## vaterite-type erbium borate (C2/c)
r²SCAN results
electron DOS mass m_de: 2.1 m₀
effective density of states in the conduction band at room temperature: 7.7e+19 cm^-3
energy of the next conduction band above the lowest one: 0.16 eV
hole effective mass: 3.4 m₀
effective hole mass for density of states calculations: 7.9 m₀
300 K effective density of valence-band states N_V: 5.6e+20 cm^-3

## aluminum(III) oxide (R3̄)
r²SCAN results
electron DOS mass m_de: 0.41 m₀
effective density of states in the conduction band at room temperature: 6.5e+18 cm^-3
energy of the next conduction band above the lowest one: 3.00 eV
hole effective mass: 2.6 m₀
effective hole mass for density of states calculations: 11 m₀
300 K effective density of valence-band states N_V: 9.6e+20 cm^-3

## K₄Au₂IBr (P2/m)
r2SCAN+rVV10 results
electron DOS mass m_de: 0.61 m₀
effective density of states in the conduction band at room temperature: 1.2e+19 cm^-3
energy of the next conduction band above the lowest one: 0.12 eV
hole effective mass: 3.5 m₀
effective hole mass for density of states calculations: 4.1 m₀
300 K effective density of valence-band states N_V: 2.1e+20 cm^-3

## RbSrYCl₆ (P3̄1c)
r2SCAN+rVV10 results
electron DOS mass m_de: 10 m₀
effective density of states in the conduction band at room temperature: 8.2e+20 cm^-3
energy of the next conduction band above the lowest one: 0.00 eV
hole effective mass: 9.5 m₀
effective hole mass for density of states calculations: 18 m₀
300 K effective density of valence-band states N_V: 1.9e+21 cm^-3

## roemerite (Fe₃(SO₄)₄·14H₂O)
r2SCAN+U+rVV10 results
electron DOS mass m_de: 19 m₀
effective density of states in the conduction band at room temperature: 2.1e+21 cm^-3
CB1–CB2 separation within the CBM spin channel: 0.01 eV
energy of the opposite-spin conduction band minimum above the CBM: 3.39 eV
effective hole mass for density of states calculations: 15 m₀
300 K effective density of valence-band states N_V: 1.4e+21 cm^-3

## Ag₃PS₃ (R3c)
r²SCAN results
electron DOS mass m_de: 1.1 m₀
effective density of states in the conduction band at room temperature: 2.8e+19 cm^-3
energy of the next conduction band above the lowest one: 0.50 eV
hole effective mass: 0.58 m₀
effective hole mass for density of states calculations: 0.62 m₀
300 K effective density of valence-band states N_V: 1.2e+19 cm^-3

## C28H24N6NiO4S4 (P-1)
r2SCAN+rVV10 results
electron DOS mass m_de: 7.1 m₀
effective density of states in the conduction band at room temperature: 4.7e+20 cm^-3
energy of the next conduction band above the lowest one: 0.02 eV
hole effective mass: 7.1 m₀
effective hole mass for density of states calculations: 9.0 m₀
300 K effective density of valence-band states N_V: 6.7e+20 cm^-3

## Pb₂CoPuO₆ (C2/m)
r2SCAN+U results
electron DOS mass m_de: 6.0 m₀
effective density of states in the conduction band at room temperature: 3.7e+20 cm^-3
CB1–CB2 separation within the CBM spin channel: 0.01 eV
energy of the opposite-spin conduction band minimum above the CBM: 0.87 eV
hole effective mass: 4.0 m₀
effective hole mass for density of states calculations: 2.5 m₀

## C₈H₁₄Cl₂N₂O₂Pd (P1̄)
r2SCAN+rVV10 results
electron DOS mass m_de: 10 m₀
effective density of states in the conduction band at room temperature: 8.5e+20 cm^-3
energy of the next conduction band above the lowest one: 0.00 eV
hole effective mass: 37 m₀
effective hole mass for density of states calculations: 15 m₀
300 K effective density of valence-band states N_V: 1.4e+21 cm^-3